Computed values

Ge vacancy in Ag2ZnGeSe4 [I-4] was studied in r2SCAN with HSE06 band edges (remark: further charges may be stable), where its (1−/2−) thermodynamic transition level above the valence band edge equals 1.07 eV and its (1−/2−) thermodynamic transition level below the conduction band edge equals 0.19 eV.
Within r²SCAN, rhombohedral CdGaSbS [R3m] is found to have a crystal density of 5.13 g/cm3, an energy above the convex hull of competing phases of 13 meV per atom and an atomization energy per atom of 2.86 eV per atom.
Ge_Zn in tetragonal Ba2ZnGe2O7 [P-421m] (Δμ at the growth limit of lowest defect ΔHf) was studied in r2SCAN with HSE06 band edges (remark: further charges may be stable), where its formation energy in the +2 charge state with the Fermi level at the valence band maximum equals -5.65 eV, its formation energy in the +1 charge state with the Fermi level at the valence band maximum equals -1.73 eV and its formation energy in the 0 charge state with the Fermi level at the valence band maximum equals 1.20 eV.
tetragonal CuMnSbO6 [P42nm] was studied in r2SCAN+U (remark: without LO-TO splitting), where its ω_max(Γ) equals 779 cm^-1.
Experiment gives unstrained PbO2 (β, P42/mnm) an optical gap of 1.7 eV. Within r²SCAN, scrutinyite (lead dioxide) (+2.4% shear deformation between [001] and [100]) is found to have a theoretical band gap Eg of 0.00 eV.
monoclinic La8P4Se3 [C2/m] was studied in r2SCAN+rVV10, where its selenium 4p band centre (filled states only, Fermi level at zero) equals -4.15 eV.
Within HSE, triclinic C11H6ClMnO4S [P-1] is found to have a theoretical lowest direct bandgap of 3.74 eV and a theoretical SOC-corrected band gap of 3.73 eV.
Within r²SCAN, Sr3Ni2H9 [P-3m1] is found to have a bulk modulus K of 60 GPa.
Pt_W in cubic tungsten trioxide (Pt doping level: 25%) was studied in revTPSS, where its M_tot per cell equals 2 Bohr magnetons and its maximum site-projected spin moment equals 0.514 Bohr magnetons.
Within r²SCAN, monoclinic CuScS2 [P2/m] is found to have an average Bader volume of Cu of 12.9 Å^3, an average Bader volume of Sc of 10.0 Å^3 and an average Bader volume of S of 24.8 Å^3.
In experiments on CaWO4 (I41/a), the thermal conductivity is 4.6 W/(m K) (single crystal). tetragonal calcium tungstate (T = 300 K) was studied in r²SCAN, where its lattice contribution to the thermal conductivity equals 2.9 W m-1 K-1, its isotopically pure κph equals 2.9 W m-1 K-1, its lattice thermal conductivity at a grain size of 100 nm equals 2.4 W m-1 K-1, its lattice thermal diffusivity equals 1.2 mm²/s, its volumetric heat capacity at constant volume equals 2.40 MJ/(m³ K) and its anharmonic phonon linewidth as a percentage of phonon frequency (weighted by heat capacity) equals 2.7.
Within r²SCAN, Sc2SiTe [R-3m] (-1% biaxial strain in the (10-10) plane) is found to have an a-axis length of 4.006 Å, a c lattice constant of 19.93 Å, a crystal density of 4.457 g/cm3, an average nearest-neighbor distance ⟨dNN⟩ of 2.775 Å, a distance from tellurium to the closest atom in its first coordination shell of 2.970 Å and a longest Te–neighbour distance in the first coordination sphere of 2.983 Å.
orthorhombic MgNiMn3O8 [Pmn21] was studied in r2SCAN+U, where its largest atomic magnetic moment equals 2.63 Bohr magnetons, its volume magnetization μ0M equals 0.00 T and its energetic preference for ferromagnetism over the lowest-lying alternative ordering equals -11 meV per magnetic atom.
Within TASK, V3Te2Se4 [Cm] (+1% uniaxial strain along [010]) is found to have a D(E) averaged from about 0.2 eV below to about 0.2 eV above EF of 0.442 states/eV per atom.
Within r²SCAN, rhombohedral KLi2AsBr6 [R-3] is found to have a bandgap (r2SCAN, SOC not included) of 3.46 eV.
monoclinic Ba2TeSe5 [Cm] was studied in r2SCAN+SOC (remark: The undoped crystal's own electrons and holes change the coefficient by 10 μV/K or more up to 10¹⁸ per cm³ at 600 K and up to 10¹⁹ at 900 K, and the second set's often at heavier doping and lower temperature too. Those values, of which some even have their sign reversed, hang on the gap, and on giving electrons and holes the same relaxation time. r2SCAN usually makes a gap too narrow. HSE06 gives these bands a gap of 0.99 eV), where its intrinsic electrical conductivity divided by the relaxation time at 300 K equals 1.7e-05 ×10¹⁸ per Ω m s, its intrinsic electrical conductivity divided by the relaxation time at 600 K equals 0.022 ×10¹⁸ per Ω m s and its intrinsic electrical conductivity divided by the relaxation time at 900 K equals 0.33 ×10¹⁸ per Ω m s.
Zr_i in monoclinic zirconia (Δμ at the growth limit of lowest defect ΔHf) was studied in r2SCAN with HSE06 band edges (remark: further charges may be stable), where its formation energy in the +4 charge state with the Fermi level at the valence band maximum equals -10.30 eV, its formation energy in the +3 charge state with the Fermi level at the valence band maximum equals -7.44 eV, its formation energy in the +2 charge state with the Fermi level at the valence band maximum equals -3.90 eV, its formation energy in the +1 charge state with the Fermi level at the valence band maximum equals 0.02 eV and its formation energy in the 0 charge state with the Fermi level at the valence band maximum equals 4.33 eV.
Within r2SCAN+rVV10 shifted to the HSE06 gap, triclinic Ag3Br5 [P-1] is found to have a n(0) of 2.60, an optical dielectric constant of 6.74, a zero-frequency electronic birefringence Δn(0) of 1.451, a Δn at 589 nm of 3.330 and a direct-transition absorption onset at α = 1 × 10⁴ cm⁻¹ of 1.69 eV.
monoclinic BaMnSO [P21/m] (+2% isotropic strain within the (010) plane) was studied in GGA-PBEsol (remark: doubtful: it relaxed to a cell whose proportions differ from the given one's by over 8%), where its mean atomic volume equals 19.6 Å³/atom.
Zr4FeRh [P4/mcc] was studied in r²SCAN, where its elastic constant C11 equals 155 GPa, its elastic constant C12 equals 129 GPa, its elastic constant C13 equals 76.0 GPa, its elastic constant C33 equals 191 GPa, its elastic constant C44 equals 24.7 GPa and its elastic constant C66 equals 31.7 GPa.
Within r2SCAN+rVV10 shifted to the HSE06 gap, Cs2SnICl3 [I4mm] is found to have a n(0) of 1.98, an optical dielectric constant of 3.91, a real part of the complex refractive index at 589 nm of 2.46, a zero-frequency electronic birefringence Δn(0) of 0.098, a Δn at 589 nm of 0.665 and a direct-transition absorption onset at α = 1 × 10⁴ cm⁻¹ of 2.05 eV.
Within r²SCAN, Y12Ni6Sn [Im-3] is found to have a volume magnetization μ0M of 0.044 T and a spin polarization of the density of states at the Fermi level of -13 %.
tetragonal LaMgAuSi2 [I-4m2] was studied in r²SCAN, where its unscreened Drude plasma energy equals 3.13 eV, its lowest-energy plasmon equals 14.42 eV, its solar absorptance of an opaque sample equals 50 %, its T_vis of a 10 nm film equals 24 %, its width of the photon-energy range with hyperbolic dispersion equals 0.00 eV and its mean imaginary part of the interband dielectric function from 800 to 2500 nm equals 18.
K5La4Si4O16F [I-4] (at 300 K) was studied in r²SCAN, where its frequency at 50% cumulative lattice thermal conductivity equals 52 cm^-1 and its frequency at 90% cumulative lattice thermal conductivity equals 158 cm^-1.
β-beryllium iodide was studied in r2SCAN+rVV10, where its root mean square atomic displacement (Be, ∥ c, 298 K) equals 0.141 Å, its rms displacement of Be perpendicular to c at 298 K equals 0.140 Å, its root mean square atomic displacement (I, ∥ c, 298 K) equals 0.149 Å and its rms displacement of I perpendicular to c at 298 K equals 0.144 Å.
Within r²SCAN, orthorhombic La3Zn3Ge [Imm2] is found to have a Fermi-level DOS projected onto La 5d orbitals (per eV per La atom) of 1.23, a Fermi-level DOS projected onto La 4f orbitals (per eV per La atom) of 0.096, a Fermi-level DOS projected onto Zn 3d orbitals (per eV per Zn atom) of 0.013, a Fermi-level DOS projected onto Ge 4s orbitals (per eV per Ge atom) of 0.019 and a Fermi-level DOS projected onto Ge 4p orbitals (per eV per Ge atom) of 0.21.
orthorhombic Pb3IrO7 [Cmcm] was studied in r²SCAN, where its energy above hull (E_hull) equals 24 meV per atom, its atomization energy per atom equals 4.27 eV per atom, its crystal density equals 10.33 g/cm3 and its heat of formation with spin-orbit effects included equals -0.972 eV per atom.
Within r2SCAN+rVV10, Cs2Li2P2S6 [C2/m] is found to have an electron density-of-states effective mass of 1.5 mₑ, a conduction band effective density of states Nc at 300 K of 4.5e+19 cm^-3, an energy separation to the next conduction band of 0.49 eV, a valence-band hole effective mass of 1.7 mₑ, a mh* (DOS) of 3.3 mₑ and an effective density of states in the valence band at 300 K of 1.5e+20 cm^-3.
triclinic Zn2Ga5Al4 [P-1] was studied in r²SCAN, where its ε′(633 nm) equals -59 and its imaginary part of the dielectric function at 633 nm equals 22.
Within r²SCAN, orthorhombic La3SnSi [Cmmm] is found to have a largest spin magnetic moment in an atom-centered sphere of 0.12 Bohr magnetons.
hexagonal TiIrGe [P-6m2] was studied in HSE, where its ΔHf equals -0.82 eV per atom.
orthorhombic YRhIn [Pnma] was studied in r²SCAN, where its interband ε2 at 0.5 eV equals 56, its interband ε2 at 0.75 eV equals 45, its interband ε2 at 1 eV equals 36, its interband ε2 at 1.25 eV equals 27, its interband ε2 at 1.5 eV equals 23 and its interband ε2 at 2 eV equals 17.